DFT results

formula  space group  theory  result
Ba2CdB2O6  C2/m, No. 12  r2SCAN+D3(BJ)-ATM  unit cell volume 297.3 Å³; number of formula units Z 2; volume per atom 13.51 Å³
SiO2  Fd-3m  Vashishta (force field)  unit cell volume 414.0 Å³; number of formula units Z 8